First-principles data

With PBE, we obtain for tetragonal Fe2CoZn (P4/mmm) a volume of the unit cell (Z = 1) of 47.95 Å³. With r2SCAN, at 300 K with vibrations, we obtain for rock-salt CaO (Fm-3m) a volume of the unit cell of 111.8 Å³ and a number of formula units Z of 4. With HSE06, we obtain for tetragonal Na2Cd2AsP (P-4m2) a volume of the unit cell of 135.3 Å³ and a number of formula units Z of 1. With r2SCAN, we obtain for orthorhombic Sc3GaN4 (Pmmm) a volume of the unit cell of 87.47 Å³ and a number of formula units Z of 1. Calculations on tetragonal Co4Zn (I4/m) with PBEsol yield a volume of the unit cell (Z = 2) of 108.2 Å³ and a volume per atom of 10.82 Å³. Calculations on trigonal Sb (P-3m1) with r2SCAN+rVV10 yield a volume of the unit cell of 68.58 Å³ and a number of atoms in the cell of 2. With PBEsol+D3(BJ), we obtain for Pb2Zn5S7 (R3m) a volume of the unit cell (hexagonal axes) of 928.4 Å³ and a number of formula units Z of 3. Calculations on trigonal ZnB2N2 (P-3m1) with PBEsol yield a volume of the unit cell of 109.9 Å³, a number of formula units Z of 2 and a volume per atom of 10.99 Å³. With BEEF-vdW, we obtain for trigonal MoSeTe (P-3m1) a volume of the unit cell (Z = 2) of 144.8 Å³. Calculations on monoclinic La3YO6 (Pm) with SevenNet-0 (machine-learned potential) yield a volume of the unit cell of 159.7 Å³ and a number of formula units Z of 1. With r2SCAN+U+rVV10, we obtain for tetragonal Rb2VBr4 (I4/mmm) a volume of the unit cell (Z = 2) of 463.4 Å³. Calculations on rhombohedral TiNbO4 (R-3m) with PBEsol yield a volume of the unit cell (hexagonal axes, 18 atoms) of 173.9 Å³. With r2SCAN, we obtain for tetragonal AgGaS2 a volume of the unit cell of 344.3 Å³ and a number of atoms in the cell of 16. With PBE+D3(BJ), we obtain for Mo2SSe3 (P-3m1) a volume of the unit cell of 229.2 Å³ and a number of formula units Z of 2. Calculations on W2Co6AlCu3 (I4mm) with HSE06 (remark: doubtful: the cell isn't fully relaxed) yield a volume of the unit cell of 305.1 Å³, a number of formula units Z of 2 and a volume per atom of 12.71 Å³. Calculations on orthorhombic ordered CoAlSi0.5Ge0.5 (Imma) with GAM (remark: doubtful) yield a volume of the unit cell of 312.4 Å³, a number of atoms in the cell of 24 and a volume per atom of 13.02 Å³. With HSE06, we obtain for monoclinic Lu2TaNbSe8 (P2) a volume of the unit cell of 293.1 Å³ and a number of formula units Z of 1. Calculations on trigonal Sn3N4 (P31c) with MACE-MPA-0 (machine-learned potential) yield a volume of the unit cell of 483.8 Å³ and a number of atoms in the cell of 28. With PBEsol+D3(BJ), we obtain for monoclinic Pb3Be3S2Se4 (Cm) a volume of the unit cell of 552.3 Å³ and a number of formula units Z of 2. Calculations on InI (Cmcm) with HSE06 yield a volume of the unit cell of 309.0 Å³, a number of atoms in the cell of 8 and a volume per atom of 38.63 Å³. With r2SCAN, we obtain for tetragonal Pr2FeAl4Si2 (I4/mmm) a volume of the unit cell of 351.5 Å³, a number of atoms in the cell of 18 and a volume per atom of 19.53 Å³. Calculations on monoclinic GaAlS3 (Cc) with PET-OMat-S (machine-learned potential) yield a volume of the unit cell (20 atoms) of 455.4 Å³. Calculations on tetragonal Cs2KMnF6 (I4/mmm) with PBE yield a volume of the unit cell (20 atoms) of 390.8 Å³ and a volume per atom of 19.54 Å³. Calculations on hexagonal CoNiSn (P-62m) with PBEsol yield a volume of the unit cell (Z = 3) of 122.2 Å³.